{"compound": "non-crystalline Al2O3-SiO2-MgO (38.9 mol% Al2O3 and 18.1 mol% MgO, balance SiO2)", "method": "a learned potential", "density ρ [g/cm3]": 2.656, "total atom concentration [atoms/nm³]": 79.048, "mean coordination of the cations": 4.287}
{"compound": "Ca2SnGeN4", "space_group": "Pmn21", "method": "DFT (r2SCAN)", "pressure derivative of the band gap [meV/GPa]": 32.3, "calculated band gap volume deformation potential [eV]": -3.61, "calculated derivative of the smallest direct gap with respect to ln V [eV]": -3.54, "B [GPa]": 112}
{"compound": "RaBa3SrO(O2)4", "space_group": "P4/nmm", "system": "(001) surface", "method": "DFT (r2SCAN)", "surface semi-local DFT ionization potential (IP) [eV]": 4.60, "surface electron affinity E_ea calculated with a semilocal XC functional [eV]": 1.87}
{"compound": "NiCd2Zn3O6", "space_group": "R3", "method": "hybrid DFT (HSE06)", "magnetic moment [μB/atom]": 0.17}
{"compound": "hafnium zirconate (HfZrO4)", "space_group": "Pc", "system": "Sc_Hf-La_Hf associate, ordered alloy", "method": "hybrid DFT (HSE06)", "remark": "the host may rearrange around La_Hf–Sc_Hf(+2); the host may rearrange around La_Hf–Sc_Hf(+1)", "ε(+1/+2) − E_v [eV]": 0.46, "E_c − ε(+1/+2) [eV]": 5.12}
{"compound": "Ca2GaF7", "space_group": "Pnma", "method": "DFT (r2SCAN)", "V_zz at the Ga nucleus [×10²¹ V/m²]": 1.85, "η of the EFG at Ga": 0.71, "Ga NQCC (absolute value) [MHz]": 7.66, "highest nuclear quadrupole resonance frequency of gallium [MHz]": 4.14}
{"compound": "La3Ge5", "space_group": "P-62m", "method": "DFT (r2SCAN)", "average energy of a set of vacancies [eV]": 0.83}
{"compound": "W2Se3S", "space_group": "P-6m2", "system": "S_Se–Se_S double antisite, charge: 0", "method": "r2SCAN+rVV10", "formation energy of a close antisite pair [eV]": -0.13}
{"compound": "HgReF6", "space_group": "P-1", "method": "r2SCAN+rVV10", "Hg spin moment magnitude (with SOC) [Bohr magnetons]": 0.22, "Re spin moment magnitude (with SOC) [Bohr magnetons]": 0.68, "total m_s (with SOC) [μB per formula unit]": 0.95}
{"compound": "Na2LiMnF6", "space_group": "P21/c", "method": "hybrid DFT (HSE06)", "calculated E_g^dir [eV]": 3.58}
{"compound": "Cs3Ca2CdCl9", "space_group": "P-3m1", "method": "r2SCAN with spin–orbit coupling", "VB spin splitting [meV]": 0.00, "valence-band spin-splitting coefficient α [eV Å]": 0.00, "spin splitting Δ_CB [meV]": 0.00, "linear spin-splitting coefficient of the conduction band [eV Å]": 0.00}
{"compound": "NbInPb", "space_group": "Cmcm", "system": "at the lattice parameters of NbInSn", "method": "DFT-PBEsol", "DOS near E_F (about ±0.2 eV) [states/eV per atom]": 0.408}
{"compound": "Fm-3m YH2(111) on P-62m Pd2Si(0001)", "method": "r2SCAN+rVV10", "interfacial work of separation [J/m²]": 2.60, "minimum atom–atom distance between film and substrate [angstrom]": 1.79, "ΔΦ (film relative to the substrate) [eV]": -1.68}
{"compound": "Y7IrSe5", "space_group": "Cmc21", "method": "r2SCAN+rVV10", "N(E_F) [per eV per atom]": 0.39}
{"compound": "Li3FeH7", "space_group": "Cm", "method": "DFT (r2SCAN)", "average partial charge on lithium by Bader partitioning [e]": 0.89, "average partial charge on iron by Bader partitioning [e]": 0.52, "average partial charge on hydrogen by Bader partitioning [e]": -0.46}
{"compound": "Sr2Zn3", "space_group": "Cmcm", "method": "DFT (r2SCAN)", "volume [Å3/atom]": 27.7}
{"compound": "Cs2SrSi4", "space_group": "R3", "method": "hybrid DFT (HSE06)", "calculated E_gap [eV]": 2.13}
{"compound": "non-crystalline SiO2-Al2O3-P2O5 (21.5 mol% Al2O3 and 12.8 mol% P2O5, balance SiO2)", "method": "r2SCAN+rVV10", "remark": "a learned potential made the glass", "average Born effective charge of Al [e]": 2.72, "average Born effective charge of O [e]": -1.60, "average Born effective charge of P [e]": 3.52, "average Born effective charge of Si [e]": 3.19}
{"compound": "Sc2Mg2Ti", "space_group": "I4/mmm", "method": "DFT (r2SCAN)", "remark": "metallic, and in good metals electrons carry most of the heat", "bulk modulus divided by modulus of rigidity": 1.64, "longitudinal speed of sound [km s⁻¹]": 5.91, "transverse speed of sound [km s⁻¹]": 3.43, "mean sound speed [km s⁻¹]": 3.81, "Θ_D [K]": 402, "minimum lattice thermal conductivity [W/m-K]": 0.90}
{"compound": "Ni2GaAlS5", "space_group": "R3m", "method": "r2SCAN+rVV10", "density ρ [g/cm3]": 3.83, "decomposition energy (negative if stable) [meV atom⁻¹]": 16, "cohesion energy [eV/atom]": 4.35}
{"compound": "Au5Ge2As3", "space_group": "P-1", "method": "r2SCAN+rVV10", "volume [Å3/atom]": 20.5}
{"compound": "scheelite-type potassium tetraoxotechnetate(VII)", "method": "DFT (r2SCAN)", "root-mean-square displacement of K along one axis at 0 K [angstrom]": 0.063, "root-mean-square displacement of Tc along one axis at 0 K [angstrom]": 0.043, "root-mean-square displacement of O along one axis at 0 K [angstrom]": 0.073}
{"compound": "Sr2CaRuO6", "space_group": "P21/c", "method": "DFT (r2SCAN)", "average partial charge on strontium by Bader partitioning [e]": 1.63, "average partial charge on calcium by Bader partitioning [e]": 1.55, "average partial charge on ruthenium by Bader partitioning [e]": 2.27, "average partial charge on oxygen by Bader partitioning [e]": -1.18}
{"compound": "Zr3Ag2Ga4", "space_group": "C2/m", "method": "DFT (r2SCAN)", "E_f [eV/atom]": -0.44}